Calculated properties

## Ga3AlNP3 (Pmm2)
GFN1-xTB (tight binding) results
conventional cell volume: 156.8 Å³
number of formula units Z: 1

## CsCuMoS4 (cesium copper molybdenum sulfide) (#82)
r2SCAN+rVV10 results
unit cell volume (Z = 2): 361.8 Å³

## O6Si2Sn (#5)
PBEsol results
cell volume: 253.1 Å³
number of formula units Z: 2

## C2Ge2HfSi3 (#25)
PBEsol results
unit cell volume (8 atoms): 126.4 Å³

## rock-salt BrK (#225)
PBE results
unit cell volume (8 atoms): 301.2 Å³

## c-AsB
PBE results
conventional cell volume (8 atoms): 111.5 Å³

## TiCoSi (titanium cobalt silicide) (#186)
PBEsol results
conventional cell volume (6 atoms): 77.15 Å³
volume per atom: 12.86 Å³

## Cd3Cr9TeS15 (Pm)
HSE06 results
unit-cell volume: 549.1 Å³
number of formula units Z: 1

## Al(NH3)(NH2)F2 (Pc)
r2SCAN+rVV10 results
unit cell volume (20 atoms): 141.8 Å³

## PbSnOF2 (Pmmn)
SevenNet-0 (machine-learned potential) results
cell volume: 384.6 Å³
number of formula units Z: 4
volume per atom: 19.23 Å³

## AsGa2In2PSb2 (#6)
HISS results
cell volume (8 atoms): 217.8 Å³
volume per atom: 27.23 Å³

## Sc2Ta2N (scandium tantalum nitride) (#12)
r2SCAN results
volume of the unit cell: 2505 Å³
number of formula units Z: 30
volume per atom: 16.70 Å³

## WTiC2 (tungsten titanium carbide) (#156)
PBEsol results
conventional cell volume (12 atoms): 143.5 Å³
volume per atom: 11.96 Å³

## Ge3O8Si (#143)
rigid-ion Morse (force field) results
volume of the unit cell: 235.5 Å³
number of formula units Z: 1

## Al2PAs (R3m)
r2SCAN results
volume of the conventional unit cell (hexagonal axes): 259.7 Å³
number of formula units Z: 3

## AsIn3Sb2 (#119)
PET-OMat-S (machine-learned potential) results
cell volume V (12 atoms): 409.8 Å³
volume per atom: 34.15 Å³